We ran r2SCAN+rVV10 with HSE06 band edges on Immm Ti3B4(001) on F-43m CdSe(110), fit 2 (remark: this method failed a lab check: a barrier's change between two metals on one substrate) and found that its n-type Schottky barrier height is -0.333 eV and its p-type Schottky barrier height is 1.72 eV.